Calculated properties

Calculations on RuNbAs (space group No. 216) with HSEsol yield a theoretical least direct gap of 2.47 eV, a theoretical band gap with spin-orbit coupling of 0.96 eV, a density of 8.86 g/cm³ and an energy above competing phases of 7 meV/atom.